DFT results

| Formula | Theory | Result |
|---|---|---|
| MgBr2/ZrSeS bilayer | HSE06 with r2SCAN's spin-orbit shift | calculated energy gap of ZrSeS 1.38 eV; calculated energy gap of MgBr2 5.90 eV |
| BiTeCl/PtTeS bilayer | HSE06 with r2SCAN's spin-orbit shift | calculated energy gap of PtTeS 1.23 eV; calculated energy gap of BiTeCl 1.54 eV |
| BiITe/PbFI bilayer | HSE06 with r2SCAN's spin-orbit shift | calculated energy gap of PbFI 2.77 eV; calculated energy gap of BiITe 1.17 eV |
| GeS on GaS | HSE06 with r2SCAN's spin-orbit shift | calculated energy gap of GaS 3.30 eV; calculated energy gap of GeS 2.38 eV |